Simulation summary

AlGaNa₂O₄ [I4̄] / PET-MAD-S 1.6 (machine-learned potential) / lowest optical phonon at the zone centre (negative if imaginary) 145.6 cm⁻¹ / mean lattice thermal conductivity at 300 K 6.352 W/(m K) / lattice thermal conductivity across the c axis at 300 K 6.654 W/(m K) / lattice thermal conductivity along the c axis at 300 K 5.747 W/(m K) / mean lattice thermal conductivity at 300 K with a single isotope of each element 6.363 W/(m K)
Mg₅LiB₁₀C₂ [Amm2], spin-orbit: if heavy / r2SCAN with the coupling to phonons / Sommerfeld coefficient γ in r2SCAN, with any correction for spin-orbit coupling 9.20 mJ/(mol K²)
Ba₂SrB₂O₆ [C2/m] / r2SCAN meta-GGA / elastic constant (C44) 21.2 GPa / elastic constant (C55) 37.8 GPa / elastic constant (C66) 34.9 GPa / elastic constant (C15) 25.4 GPa / elastic constant (C25) -2.6 GPa / elastic constant (C35) -4.5 GPa
SnGeTe₂ (100) surface [Pnma], terminated by 2 Te, with Sn beneath / r2SCAN+rVV10 / tensile surface stress averaged over directions 0.4 N/m
amorphous silicon boron strontium oxynitride (Si₀.₅₃B₀.₂₅Sr₀.₂₂O₀.₇₉₃N₀.₅₇₄) / r2SCAN+rVV10 (remark: a learned potential made the glass) / mean Born charge (B) 1.89 e / mean Born charge (N) -2.11 e / mean Born charge (O) -1.84 e / mean Born charge (Si) 3.12 e / mean Born charge (Sr) 2.48 e
C₈H₃NOS₂ [P2₁/c] / r2SCAN+rVV10 / electron mass (at 20° from a) 4.3 m_e / electron mass (at 20° from the normal to the ab plane) 5.4 m_e / electron mass (along b) 7.0 m_e
amorphous Sn₀.₇₄Zn₀.₁₇Ge₀.₀₉O₁.₈₃ / r2SCAN+rVV10 (remark: a learned potential made the glass) / harmonic heat capacity (100 K) 0.166 J/(g K) / harmonic heat capacity (150 K) 0.247 J/(g K) / harmonic heat capacity (200 K) 0.311 J/(g K) / harmonic heat capacity (250 K) 0.359 J/(g K) / harmonic heat capacity (300 K) 0.394 J/(g K) / harmonic heat capacity (400 K) 0.440 J/(g K)
Al₄ZnCdO₈ [R3m] / HSE06 hybrid DFT / volume 10.1 Å³/atom
SnGa₈Zn₆ [R3̄] / r2SCAN meta-GGA / plasma frequency 6.84 eV / rms Fermi velocity 10.0 ×10⁵ m/s / resistivity times mean free path 11.3 ×10⁻¹⁶ Ω m² / lowest plasma frequency 5.26 eV / highest plasma frequency 7.51 eV / resistivity times mean free path along best axis 9.71 ×10⁻¹⁶ Ω m²
Na2Cu2(P2O7)F2 [C2/c] / r2SCAN+U / magnetic moment 0.00 μB/atom
RhSmGe [Pnma] / r2SCAN meta-GGA / shear modulus 48.7 GPa / Young's modulus 129 GPa / Poisson ratio 0.32 / density 9.29 g/cm³ / hydrostatic bulk modulus 117 GPa / universal anisotropy index 0.85
Hg₃Bi₂S₂Cl₈ [C2/m] / r2SCAN+rVV10 / distance to the next valence band 0.01 eV
BaPtSi [P213], (210) surface / r2SCAN meta-GGA / surface energy 0.98 J/m2
Sn₃AuNa₂ [P6₃/mmc] / r2SCAN meta-GGA / mean Bader charge (Na) 0.83 e / mean Bader charge (Au) -0.92 e / mean Bader charge (Sn) -0.25 e
Bi₂BaO₄ [C2/m], point defect V_O, most favourable growth environment for this defect, position 4i, (x, y, z) = (0.34, 0, 0.58) / r2SCAN+rVV10 with HSE06 band edges / formation energy with Fermi level at valence band top (charge +2) -3.45 eV / formation energy with Fermi level at valence band top (charge +1) -0.95 eV
PuTiCl6 [C2/m] / HSE06 hybrid DFT / calculated band gap 2.48 eV
BaPtGaSnGe [Aem2], 1 + 1 superlattice / OFR2 (remark: doubtful: it includes the strain energy of another functional's geometry) / formation energy -0.70 eV/atom
Ru₂VMg [P4/mmm] / r2SCAN meta-GGA / resistivity at 300 K 16.7 μΩ cm
NpKF₈ [P4/nmm] / r2SCAN meta-GGA / field gradient Vzz (K) 0.67 ×10²¹ V/m² / field gradient's asymmetry (K) 0.00 / quadrupole coupling size (K) 0.975 MHz / highest NQR line (K) 0.488 MHz / field gradient Vzz (Np) 65.2 ×10²¹ V/m² / field gradient's asymmetry (Np) 0.00
Nb₂AcLaO₈ [I4̄] / HSE06 hybrid DFT / calculated band gap 5.83 eV
Zr₂HfMg₂ [I4/mmm] / r2SCAN meta-GGA / resistivity times mean free path along worst axis 28.7 ×10⁻¹⁶ Ω m²
Ni₃Ag₃TeO₈ [C2/m] / r2SCAN+U / bulk modulus 114 GPa
Au₂Pd₅Ti [I4/mmm] / r2SCAN meta-GGA / field gradient Vzz (Ti) -0.56 ×10²¹ V/m² / field gradient's asymmetry (Ti) 0.00 / quadrupole coupling size (Ti) 3.33 MHz / highest NQR line (Ti) 0.714 MHz
hafnium zirconate [Pc], W_Hf-V_Hf, alloy in an ordered configuration / PBE0 (remark: the host may rearrange around W_Hf–v_Hf(+1); W_Hf–v_Hf can rearrange into a lower defect; a level of W_Hf–v_Hf may be missing) / transition level above valence band (+1/-2) 2.02 eV